Calculated properties

When ordered Sn0.25Ge0.75S0.25Te0.25Se0.5 (Aem2, #39) is calculated with DFT-HSE06 (remark: doubtful: it includes the strain energy of another functional's geometry), the relative energy vs. the Pm ordering with 62% heteroatomic pairs is 10.54 meV atom⁻¹.